[r²SCAN] monoclinic SnGe₂O₆ (No. 15): compression modulus = 78 GPa